Computed values

Task: estimate the r²SCAN result for MgRh$_{6}$Zn$_{5}$ (Immm, No. 71).
Answer: V$_{zz}$(Mg) 0.05 ×10²¹ V/m², asymmetry parameter of the electric field gradient at Mg 0.84, absolute value of the nuclear quadrupole coupling constant of magnesium 0.251 MHz and highest-frequency Mg NQR line 0.068 MHz